Within r²SCAN, a-Ni0.54Si0.27Zr0.19 (remark: a learned potential made the glass) is found to have a vibrational entropy at 300 K of 3.48 k_B per atom and an energy of zero-point motion of 39.9 meV/atom.
amorphous Al72Ti19Mg9 oxide was studied in r2SCAN+rVV10 (remark: a learned potential made the glass), where its vibrational entropy at 300 K equals 1.68 k_B per atom and its energy of zero-point motion equals 86.7 meV/atom.
Within r²SCAN, a-Fe0.58B0.21Co0.16Zr0.05 (remark: a learned potential made the glass) is found to have a vibrational entropy at 300 K of 3.02 k_B per atom and an energy of zero-point motion of 48.5 meV/atom.
Within r2SCAN+rVV10, melt-quenched amorphous hafnium lutetium aluminum oxynitride (Hf0.5Lu0.38Al0.12O0.7N0.7) (remark: a learned potential made the glass) is found to have a vibrational entropy at 300 K of 2.60 k_B per atom and an energy of zero-point motion of 66.0 meV/atom.
Within r2SCAN+rVV10, melt-quenched amorphous aluminum strontium silicon barium oxynitride (Al0.45Sr0.27Si0.23Ba0.05O0.853N0.401) (remark: a learned potential made the glass) is found to have a vibrational entropy at 300 K of 2.10 k_B per atom and an energy of zero-point motion of 83.3 meV/atom.
melt-quenched amorphous C-Si (34 at.% Si, balance C, mass density 2.610 g cm⁻³) was studied in r2SCAN+rVV10 (remark: a learned potential made the glass), where its vibrational entropy at 300 K equals 1.164 k_B per atom and its energy of zero-point motion equals 120 meV/atom.
amorphous 27.9Sc2O3·27.1Al2O3·45HfO2 was studied in r2SCAN+rVV10 (remark: a learned potential made the glass), where its vibrational entropy at 300 K equals 2.04 k_B per atom and its energy of zero-point motion equals 75.9 meV/atom.
melt-quenched amorphous hafnium zirconium yttrium oxynitride (Hf0.76Zr0.17Y0.07O0.843N0.748) was studied in r2SCAN+rVV10 (remark: a learned potential made the glass), where its vibrational entropy at 300 K equals 2.47 k_B per atom and its energy of zero-point motion equals 67.2 meV/atom.
Within r2SCAN+rVV10, melt-quenched amorphous Si0.86Sr0.08Al0.06O1.89 (remark: a learned potential made the glass; the cells have voids) is found to have a vibrational entropy at 300 K of 1.79 k_B per atom and an energy of zero-point motion of 101 meV/atom.
Within r2SCAN+rVV10, amorphous Al53Hf47 oxynitride with 42% N (remark: a learned potential made the glass) is found to have a vibrational entropy at 300 K of 2.02 k_B per atom and an energy of zero-point motion of 79.6 meV/atom.
Within r²SCAN, a-Co0.79P0.21 (remark: a learned potential made the glass) is found to have a vibrational entropy at 300 K of 3.39 k_B per atom and an energy of zero-point motion of 40.6 meV/atom.
melt-quenched amorphous Nb0.5La0.35Hf0.15O2.07 was studied in r2SCAN+rVV10 (remark: a learned potential made the glass), where its vibrational entropy at 300 K equals 2.59 k_B per atom and its energy of zero-point motion equals 65.2 meV/atom.